Simulation summary

## CrMnCoSi [F-43m]
r²SCAN results
CIELAB lightness L*: 75
CIELAB red-green coordinate a*: -2
CIELAB b* (+ yellow, − blue): -5
colour coordinate C* (CIELAB): 5